Calculated properties

[r²SCAN] alpha-AlB₄Yb: formation energy relative to the convex hull = 0.0 meV atom⁻¹, cohesive energy (E_coh) = 5.57 eV atom⁻¹, density of states at the Fermi level = 0.31 per eV per atom, band-structure Sommerfeld coefficient γ_band = 4.32 mJ/(mol K²), mass density = 6.80 g/cm³, energy of formation including the spin-orbit interaction = -0.520 eV atom⁻¹ [measured: Sommerfeld coefficient 130.2 mJ/(mol K²) (α, approximate, low-temperature value)]
[r²SCAN] In₅PtRh₄ (#123): formation energy relative to the convex hull = 32 meV atom⁻¹, cohesive energy (E_coh) = 4.45 eV atom⁻¹, density of states at the Fermi level = 0.36 per eV per atom, band-structure Sommerfeld coefficient γ_band = 8.5 mJ/(mol K²), mass density = 11.74 g/cm³, energy of formation including the spin-orbit interaction = -0.496 eV atom⁻¹
[r²SCAN] CuAuAl (Ama2): formation energy relative to the convex hull = 9 meV atom⁻¹, cohesive energy (E_coh) = 3.93 eV atom⁻¹, density of states at the Fermi level = 0.26 per eV per atom, band-structure Sommerfeld coefficient γ_band = 1.86 mJ/(mol K²), mass density = 11.08 g/cm³, energy of formation including the spin-orbit interaction = -0.309 eV atom⁻¹
[r²SCAN] monoclinic sodium closo-dodecaborate (Na2B12H12): molar heat capacity at constant volume at 50 K = 47 J/(mol K), molar heat capacity at constant volume at 100 K = 81 J/(mol K), molar heat capacity at constant volume at 200 K = 148 J/(mol K), molar heat capacity at constant volume at 298 K = 244 J/(mol K), molar heat capacity at constant volume at 600 K = 434 J/(mol K), molar heat capacity at constant volume at 1000 K = 533 J/(mol K)
[GGA-PBEsol] WGeSi (I4mm): entropy at 298.15 K = 78.90 J/(mol K)
[r²SCAN] AgAl₆Ga₅ (#12): formation energy relative to the convex hull = 90 meV atom⁻¹, cohesive energy (E_coh) = 3.14 eV atom⁻¹, density of states at the Fermi level = 0.35 per eV per atom, band-structure Sommerfeld coefficient γ_band = 10.0 mJ/(mol K²), mass density = 5.17 g/cm³
[r²SCAN] Hf₂Ti (#62): formation energy relative to the convex hull = 33 meV atom⁻¹, cohesive energy (E_coh) = 5.78 eV atom⁻¹, density of states at the Fermi level = 0.86 per eV per atom, band-structure Sommerfeld coefficient γ_band = 6.09 mJ/(mol K²), mass density = 10.81 g/cm³, energy of formation including the spin-orbit interaction = 0.019 eV atom⁻¹
[r²SCAN] CoHf₂Ni (#225): formation energy relative to the convex hull = 83 meV atom⁻¹, cohesive energy (E_coh) = 5.90 eV atom⁻¹, density of states at the Fermi level = 0.70 per eV per atom, band-structure Sommerfeld coefficient γ_band = 6.60 mJ/(mol K²), mass density = 12.44 g/cm³, energy of formation including the spin-orbit interaction = -0.383 eV atom⁻¹
[r²SCAN] AlPdRhZr (#119): formation energy relative to the convex hull = 58 meV atom⁻¹, cohesive energy (E_coh) = 5.60 eV atom⁻¹, density of states at the Fermi level = 0.23 per eV per atom, band-structure Sommerfeld coefficient γ_band = 2.20 mJ/(mol K²), mass density = 8.51 g/cm³
[r²SCAN] non-crystalline W₃Zr (remark: a learned potential made the glass; some cells are partly ordered): S_vib(300 K) = 4.58 k_B per atom, zero point energy EZP = 25.6 meV atom⁻¹
[r²SCAN] PdPt3Ga4 (R3): formation energy relative to the convex hull = 13 meV atom⁻¹, cohesive energy (E_coh) = 4.75 eV atom⁻¹, density of states at the Fermi level = 0.21 per eV per atom, band-structure Sommerfeld coefficient γ_band = 4.00 mJ/(mol K²), mass density = 13.57 g/cm³, energy of formation including the spin-orbit interaction = -0.658 eV atom⁻¹
[r²SCAN] Au₂LiMgSr (#119): formation energy relative to the convex hull = 0.0 meV atom⁻¹, cohesive energy (E_coh) = 3.03 eV atom⁻¹, density of states at the Fermi level = 0.41 per eV per atom, band-structure Sommerfeld coefficient γ_band = 4.90 mJ/(mol K²), mass density = 7.52 g/cm³, energy of formation including the spin-orbit interaction = -0.654 eV atom⁻¹